DFT results

Task: estimate the rev-vdW-DF2 result for trigonal NiScGa₂S₅ [No. 156].
Answer: net moment 0.00 μB/formula unit

Task: estimate the r²SCAN+rVV10 result for orthorhombic GdMnSc₃₀Te₁₆S₃₂ [No. 25] (remark: the magnetic order is undecided).
Answer: magnetic moment 11.01 μB/formula unit

Q: What does r2SCAN give for Hf7SiO16 [Pc]?
A: The total magnetic moment is 0.00 μB/formula unit.

Q: What does PBE+U give for hexagonal Eu₃Y₇RhCd₃ [No. 194]?
A: The net magnetic moment is 0.00 μB per formula unit.

Q: What does r2SCAN give for Eu2O2Se [P-3m1]?
A: The total spin moment per formula unit is 12.0 μB.

Q: What does PBE give for Rb3VS4 [I-43m]?
A: The magnetic moment is 0.00 μB/formula unit.

Task: estimate the r2SCAN result for CuAsO4 [Cmcm].
Answer: magnetic moment 0.00 μB/formula unit

Q: What does r2SCAN give for monoclinic ScNi₂B₂ [No. 15]?
A: The magnetic moment is 0.00 μB per formula unit.

Q: What does r2SCAN give for ScRhB2 [Pnma]?
A: The total spin moment is 0.00 μB/formula unit.

Q: What does r2SCAN give for monoclinic Hf₃₁RuO₆₄ [No. 8]?
A: The net magnetic moment is 0.00 μB/formula unit.

Task: estimate the HSE06+D3 result for monoclinic Ag₂HgGeSe₂S₂ [No. 5].
Answer: total spin moment 0.00 μB per formula unit

Q: What does r²SCAN+rVV10 give for cubic Ga₆AlAs₄Te₄ [No. 216]?
A: The magnetic moment is 0.00 μB per formula unit.

Task: estimate the r2SCAN result for orthorhombic Mn₃NiGe₃ [No. 62].
Answer: total magnetic moment per formula unit 10.34 Bohr magnetons

Task: estimate the r2SCAN result for hexagonal Th₃IrGa₂Al₃ [No. 189].
Answer: total magnetic moment per formula unit 0.00 Bohr magnetons

Task: estimate the r2SCAN result for tetragonal MgZnSi₂As₄ [No. 82].
Answer: total magnetic moment per formula unit 0.00 μB

Q: What does r²SCAN+rVV10 give for RbKPu2Cl8 [P2/m]?
A: The magnetic moment is 0.00 μB per formula unit.